FeNiRuAl (F-43m)
functional: DFT-r2SCAN
saturation magnetization: 1.06 T
degree of spin polarisation at the Fermi energy: -44 %